Computed values

With r2SCAN+rVV10, we obtain for FeNbTe3 (space group P21/m) a modulus of elasticity in shear of 21 GPa and an E-modulus of 50 GPa.

Calculations on CeOs4B4 (space group P42/n) (at 600 K) with DFT-r2SCAN yield a lattice thermal conductivity of 7.6 W m-1 K-1, a κL (isotopically pure) of 7.7 W m-1 K-1, a phonon thermal conductivity for a grain size of 100 nm of 5.1 W m-1 K-1, a lattice thermal diffusivity (D_lat) of 2.5 mm²/s, a CV per unit volume of 3.03 MJ/(m³ K) and an anharmonic linewidth/frequency (heat-capacity-weighted, %) of 2.0.